## Cs2MnGaO4(OH)4 (space group P1), spin polarization neglected
r2SCAN+rVV10 results
calculated energy gap: 1.67 eV

## Na4Ge2Te5 (space group P-1)
an optimally tuned hybrid with spin-orbit coupling results
calculated energy gap: 2.16 eV

## scandium tin telluride Sc2SnTe4 (space group Pnma)
HSE06 hybrid DFT results
calculated energy gap: 1.12 eV

## AgInSiSe4 (space group I-4)
HSE06 with spin-orbit coupling results
calculated energy gap: 2.22 eV

## gallium sulfide Ga2S3 (space group R-3m), at p = 1.5 GPa
M08-SO results
calculated energy gap: 3.08 eV
measured: Ga2S3 (Cc) at ambient pressure: band gap = 3.2 eV

## wurtzite AlP
HSE06 hybrid DFT results
calculated energy gap: 2.67 eV
measured: AlP (phase not stated): band gap = 2.45 eV (approximate)

## tetrahedrite Cu12Sb4S13
HSE06+D3 results
calculated energy gap: 0.00 eV

## Cs2UCl5F (space group Cm)
HSE06 hybrid DFT results
calculated energy gap: 3.41 eV

## lithium cerium lutetium fluoride Li2CeLuF8 (space group I-4)
HSE06 hybrid DFT results
calculated energy gap: 4.87 eV

## intermetallic TiMo3 (space group P21/m)
r2SCAN meta-GGA results
calculated energy gap: 0.00 eV

## Ta2Ga3 (space group C2/m)
r2SCAN meta-GGA results
calculated energy gap: 0.00 eV

## Co3O5F (space group P2/m)
HSE06 hybrid DFT results
calculated energy gap: 0.40 eV